DFT-r2SCAN gives VFeRh2 [I4/mmm] a magnetic moment of 0.00 μB per formula unit.
DFT-PBE predicts that GdPd₃ [Pm-3m, #221] (remark: other calculations of this phase find no net moment) has a magnetic moment of 7.27 μB per formula unit.